First-principles data

Q: What does r2SCAN give for AuIrTh2 (R-3m)?
A: The volume of the conventional unit cell (hexagonal axes, Z = 3) is 321.6 Å³.

Task: estimate the PBEsol result for AlHfC2 (P4/mmm).
Answer: volume of the conventional unit cell 44.98 Å³ and number of formula units Z 1

Task: estimate the optB88-vdW result for AuAg2Zn (I4/mmm).
Answer: volume of the conventional unit cell (8 atoms) 136.0 Å³

Task: estimate the BLYP result for TiZrN2 (R-3m).
Answer: volume of the conventional unit cell (hexagonal axes, 24 atoms) 270.4 Å³ and volume per atom 11.27 Å³

Q: What does HSE06+D3(BJ) give for Al4Te3S (Cm)?
A: The volume of the conventional unit cell is 438.4 Å³, the number of formula units Z is 2 and the volume per atom is 27.40 Å³.

Q: What does PBEsol give for GaAlSb2 (Cm)?
A: The volume of the conventional unit cell (24 atoms) is 691.4 Å³ and the volume per atom is 28.81 Å³.

Task: estimate the MACE-MPA-0 (machine-learned potential) result for W5Ta5N12 (P321).
Answer: volume of the conventional unit cell 237.1 Å³ and number of atoms in the cell 22

Task: estimate the BEEF-vdW result for Ba2RuHgN (P4/mmm).
Answer: volume of the conventional unit cell (5 atoms) 133.3 Å³

Task: estimate the mBEEF result for Y2CSe (P63/mmc).
Answer: volume of the conventional unit cell 163.3 Å³ and number of formula units Z 2

Q: What does MACE-MPA-0 (machine-learned potential) give for Rh3Mo2 (P-3m1)?
A: The volume of the conventional unit cell is 147.7 Å³ and the number of formula units Z is 2.

Task: estimate the r2SCAN result for Cs2RbBiF6 (Fm-3m).
Answer: volume of the conventional unit cell 943.9 Å³, number of atoms in the cell 40 and volume per atom 23.60 Å³

Q: What does PBEsol give for Nb4Co6SiGe (P-6m2)?
A: The volume of the conventional unit cell is 301.6 Å³, the number of atoms in the cell is 24 and the volume per atom is 12.57 Å³.

Q: What does r2SCAN give for RaRbAs (F-43m)?
A: The volume of the conventional unit cell (12 atoms) is 530.4 Å³.

Q: What does r²SCAN+rVV10 give for potassium hexachloroplumbate(IV) (K2PbCl6) (P-3m1)?
A: The volume of the conventional unit cell is 248.1 Å³ and the number of atoms in the cell is 9.

Q: What does LDA give for indium monoantimonide-I?
A: The volume of the conventional unit cell (Z = 4) is 266.5 Å³.

Task: estimate the PET-OMAD-S (machine-learned potential) result for D03 YMg3 (Fm-3m).
Answer: volume of the conventional unit cell (Z = 4) 380.8 Å³ and volume per atom 23.80 Å³

Q: What does HSE06 give for Ba2GeSe2S2 (P21/m)?
A: The volume of the conventional unit cell is 418.4 Å³ and the number of atoms in the cell is 14.

Q: What does HISS give for NiCuO2 (I4122)?
A: The volume of the conventional unit cell (16 atoms) is 162.1 Å³.

Task: estimate the LAK result for fluorite-type Ga2Au.
Answer: volume of the conventional unit cell (12 atoms) 240.1 Å³ and volume per atom 20.01 Å³

Task: estimate the r2SCAN result for rock-salt HfN (Fm-3m).
Answer: volume of the conventional unit cell (8 atoms) 92.68 Å³

Task: estimate the rev-vdW-DF2 result for RhPd2Se4 (R-3m).
Answer: volume of the conventional unit cell (hexagonal axes) 407.4 Å³ and number of atoms in the cell 21

Q: What does r2SCAN give for ZnRh4Ca2Ge3 (P-4m2)?
A: The volume of the conventional unit cell (Z = 1) is 177.0 Å³.

Q: What does PET-OMat-S (machine-learned potential) give for Cr3AgN (P-4m2) (remark: doubtful)?
A: The volume of the conventional unit cell is 59.03 Å³, the number of atoms in the cell is 5 and the volume per atom is 11.81 Å³.

Task: estimate the r2SCAN result for ZnLaP (P63/mmc).
Answer: volume of the conventional unit cell (Z = 2) 125.4 Å³ and volume per atom 20.90 Å³

Q: What does r²SCANh give for Mg2Lu5Li5O12 (Pmma)?
A: The volume of the conventional unit cell (48 atoms) is 546.7 Å³.

Task: estimate the r²SCAN+U+rVV10 result for CuNOF6 (C2).
Answer: volume of the conventional unit cell 242.5 Å³ and number of formula units Z 2

Q: What does PBE give for Cr4Co8Ga3Al (R-3m)?
A: The volume of the conventional unit cell (hexagonal axes) is 560.6 Å³ and the number of formula units Z is 3.

Task: estimate the r2SCAN result for VTa2C3 (P4/mmm).
Answer: volume of the conventional unit cell (Z = 2) 126.3 Å³

Q: What does PBEsol give for TlBiTe2 (R-3m)?
A: The volume of the conventional unit cell (hexagonal axes, Z = 3) is 405.2 Å³.

Q: What does r2SCAN give for CsCuO (Cmcm)?
A: The volume of the conventional unit cell (12 atoms) is 313.1 Å³.

Task: estimate the PBEsol result for Ti2InN (C2/m).
Answer: volume of the conventional unit cell 112.5 Å³ and number of formula units Z 2

Q: What does PET-OMat-S (machine-learned potential) give for Ga2CoIr2HfTi2 (P-4m2)?
A: The volume of the conventional unit cell is 121.8 Å³ and the number of formula units Z is 1.